Simulation summary

r2SCAN predicts that the Ta-Mo-Pt compound Ta2MoPt in Fm-3m has a ΔEf of -0.30 eV per atom. rev-vdW-DF2 predicts that WTaSSe3 in C2/m has a ΔEf of -0.76 eV per atom. r2SCAN+U gives Rb4CoSi2O7 in P-1 a ΔEf of -2.35 eV per atom. r2SCAN predicts that the Sc-Pt-Ga compound Sc4Pt2Ga in R-3m has a ΔEf of -0.99 eV per atom. r2SCAN predicts that nickel disilicide in Cmce has a ΔEf of -0.28 eV per atom. Measurements on NiSi2 (CaF2 type, Fm-3m) find a formation enthalpy of -20.7 kcal/mol. SevenNet-0 (machine-learned potential) predicts that Sr2MgH6 (strontium magnesium hydride) in P-3m1 has a ΔEf of -0.47 eV per atom. LAK gives indium fluoride in R-3c a ΔEf of -2.99 eV per atom. Experiment gives InF3 (R-3c) a formation enthalpy of -3.0831 eV/atom (298 K). MACE-MPA-0 (machine-learned potential) gives Ge5Si2C in Cmm2 a ΔEf of 0.22 eV per atom. MACE-MPA-0 (machine-learned potential) predicts that BaPbHf2O6 (barium lead hafnium oxide) in Pmm2 has a ΔEf of -3.13 eV per atom. r2SCAN+rVV10 gives Ru3Bi5 in P21/m a ΔEf of 0.05 eV per atom. LDA gives GaAl3N2Sb2 in P3m1 (remark: doubtful: it includes the strain energy of another functional's geometry) a ΔEf of -0.35 eV per atom. r2SCAN predicts that the Fe-Co compound Fe3Co in P6_3/mmc has a ΔEf of 0.10 eV per atom. PET-OMat-S (machine-learned potential) gives Na3Li5Te4 in P-43m a ΔEf of -0.97 eV per atom. BEEF-vdW gives InGaSeTe in P-6m2 a ΔEf of -0.40 eV per atom. r2SCAN predicts that Ba3AlN3 (barium aluminum nitride) in P6_3/m has a ΔEf of -0.87 eV per atom. r2SCAN predicts that palladosilicide (palladium silicide) has a ΔEf of -0.68 eV per atom. Experimentally, it has a formation enthalpy of -240 kJ/mol (298 K). LDA gives the La-In-Sn compound La6InSn2 in P-62m (remark: doubtful: it includes the strain energy of another functional's geometry) a ΔEf of -0.52 eV per atom. r2SCAN+D3(BJ) gives calcium metatantalate in Imm2 (remark: doubtful: it includes the strain energy of another functional's geometry) a ΔEf of -3.23 eV per atom. r2SCAN+rVV10 gives Y2GeBr2 in P-3m1 a ΔEf of -1.70 eV per atom. r2SCAN gives Li2DyIO6 in R-3 a ΔEf of -1.92 eV per atom. BEEF-vdW predicts that ferroelectric strontium bismuth niobate has a ΔEf of -2.32 eV per atom. r2SCAN+rVV10 predicts that CdInBr3 (cadmium indium bromide) in Pnma has a ΔEf of -0.93 eV per atom. r2SCAN gives CaV4S8 (calcium vanadium sulfide) in Cm a ΔEf of -1.31 eV per atom. r2SCAN+rVV10 gives SrLa4As5 (strontium lanthanum arsenide) in Immm a ΔEf of -1.67 eV per atom.